Q: What does r2SCAN meta-GGA give for Fe7Ga3 (space group C2/m)?
A: The E$_{hull}$ is 18 meV per atom, the cohesion energy is 4.22 eV per atom, the D(E$_F$) is 0.42 per eV per atom, the band value of the electronic specific heat coefficient is 9.8 mJ/(mol K²) and the density is 8.06 g cm⁻³.

Q: What does r2SCAN meta-GGA give for HfZrCu$_3$ (space group No. 63)?
A: The E$_{hull}$ is 61 meV per atom, the cohesion energy is 4.87 eV per atom, the D(E$_F$) is 0.65 per eV per atom, the band value of the electronic specific heat coefficient is 7.65 mJ/(mol K²), the density is 9.61 g cm⁻³ and the formation energy per atom including spin-orbit coupling is -0.127 eV per atom.

Task: estimate the r2SCAN meta-GGA result for Ca$_3$Rh$_6$P$_5$ (space group No. 59).
Answer: E$_{hull}$ 54 meV per atom, cohesion energy 5.04 eV per atom, D(E$_F$) 0.50 per eV per atom, band value of the electronic specific heat coefficient 16.5 mJ/(mol K²) and density 6.49 g cm⁻³

Q: What does r2SCAN meta-GGA give for RuZnP (space group No. 62)?
A: The E$_{hull}$ is 57 meV per atom, the cohesion energy is 4.12 eV per atom, the D(E$_F$) is 0.31 per eV per atom, the band value of the electronic specific heat coefficient is 2.19 mJ/(mol K²) and the density is 7.80 g cm⁻³.

Task: estimate the r2SCAN meta-GGA result for AgAu2Zn (space group Immm).
Answer: E$_{hull}$ 37 meV per atom, cohesion energy 2.92 eV per atom, D(E$_F$) 0.29 per eV per atom, band value of the electronic specific heat coefficient 2.72 mJ/(mol K²), density 14.15 g cm⁻³ and formation energy per atom including spin-orbit coupling -0.130 eV per atom

Q: What does r2SCAN meta-GGA give for Ca$_3$Pd$_4$As$_4$ (space group No. 47)?
A: The E$_{hull}$ is 0.0 meV per atom, the cohesion energy is 4.07 eV per atom, the D(E$_F$) is 0.34 per eV per atom, the band value of the electronic specific heat coefficient is 8.9 mJ/(mol K²) and the density is 6.37 g cm⁻³.

Q: What does r²SCAN+rVV10 give for La$_6$SbAs$_2$Te$_3$ (space group No. 12)?
A: The E$_{hull}$ is 8 meV per atom, the cohesion energy is 5.32 eV per atom, the D(E$_F$) is 0.42 per eV per atom, the band value of the electronic specific heat coefficient is 11.9 mJ/(mol K²), the density is 6.34 g cm⁻³ and the formation energy per atom including spin-orbit coupling is -1.836 eV per atom.

Task: estimate the r2SCAN meta-GGA result for Na$_2$MgRhO$_4$ (space group No. 10).
Answer: E$_{hull}$ 4 meV per atom, cohesion energy 4.38 eV per atom, D(E$_F$) 0.41 per eV per atom, band value of the electronic specific heat coefficient 7.76 mJ/(mol K²) and density 4.65 g cm⁻³